[r2SCAN+rVV10 with HSE06 band edges] face-centered cubic Pt (111) contact to cubic CsAu (110) (remark: this method failed a lab check: a barrier's change between two metals on one substrate): n-type Schottky barrier = 0.336 eV, p-type Schottky barrier = 0.734 eV
[r2SCAN with HSE06 band edges] AuAl2 on Ge(111) (remark: this method failed its lab check): n-type Schottky barrier = 0.51 eV, p-type Schottky barrier = 0.15 eV
[r2SCAN with HSE06 band edges] HfW2/GaN (000-1) (remark: this method failed its lab check): n-type Schottky barrier = 0.83 eV, p-type Schottky barrier = 2.32 eV
[r2SCAN with HSE06 band edges] TaRh3 on GaN(10-10) (remark: this method failed its lab check): n-type Schottky barrier = 0.93 eV, p-type Schottky barrier = 2.23 eV
[r2SCAN+rVV10 with HSE06 band edges] Pm-3m ScAl3(110) on P-1 HfZrO4(101) [baddeleyite (-101)] (remark: this method failed a lab check: a barrier's change between two metals on one substrate): n-type Schottky barrier = 0.96 eV, p-type Schottky barrier = 4.41 eV
[r2SCAN with hybrid band edges] GaN–a-Zn0.8Zr0.2O1.2 interface (remark: a learned potential made the glass; this method failed a lab check: barrier for electrons): electron injection barrier = 0.012 eV
[r2SCAN with HSE06 band edges] BePd on 4H-SiC(000-1) (remark: this method failed its lab check): n-type Schottky barrier = 1.16 eV, p-type Schottky barrier = 1.98 eV
[r2SCAN with HSE06 band edges] TiC/GaP (001) (remark: this method failed a lab check: a barrier's change between two contacts on one III–V crystal; this method failed a lab check: a barrier's change between two nitrides or other such compounds on Si or Ge): n-type Schottky barrier = 0.963 eV, p-type Schottky barrier = 1.27 eV
[r2SCAN+rVV10 with HSE06 band edges] tetragonal TiAl (110) contact to monoclinic Sb2AsS2 (20-1) (remark: this method failed a lab check: a barrier's change between two metals on one substrate): n-type Schottky barrier = 0.38 eV, p-type Schottky barrier = 0.22 eV
[r2SCAN with HSE06 band edges] Hf2Si on Si(001), with segregated Ca (remark: this method failed its lab check): n-type Schottky barrier = 0.22 eV, p-type Schottky barrier = 0.89 eV
[r2SCAN with HSE06 band edges] Ti3SiC2/Si (111) (remark: this method failed its lab check): n-type Schottky barrier = 0.49 eV, p-type Schottky barrier = 0.63 eV
[r2SCAN+rVV10 with HSE06 band edges] monoclinic NbTe2 (20-1) contact to cubic K2Se (111) (remark: this method failed a lab check: a barrier's change between two metals on one substrate): n-type Schottky barrier = 2.53 eV, p-type Schottky barrier = 0.427 eV
[r2SCAN+rVV10 with HSE06 band edges] face-centered cubic Al (110) contact to cubic CsHgF3 (110) (remark: this method failed a lab check: a barrier's change between two metals on one substrate): n-type Schottky barrier = 0.109 eV, p-type Schottky barrier = 2.22 eV
[r2SCAN+rVV10 with HSE06 band edges] Pbcn Mo2C(101) on P63/mmc MoTe2(0001) (remark: this method failed a lab check: a barrier's change between two metals on one substrate): n-type Schottky barrier = 0.315 eV, p-type Schottky barrier = 0.894 eV
[r2SCAN+rVV10 with HSE06 band edges] cubic V3Ge (100) contact to orthorhombic GeSe (100) (remark: this method failed a lab check: a barrier's change between two metals on one substrate): n-type Schottky barrier = 0.40 eV, p-type Schottky barrier = 0.93 eV
[r2SCAN+rVV10 with HSE06 band edges] monolayer WS2 on Bi(01-12) (remark: this method failed a lab check: a barrier's change between two contacts, against spectra): n-type Schottky barrier = 0.533 eV, p-type Schottky barrier = 1.533 eV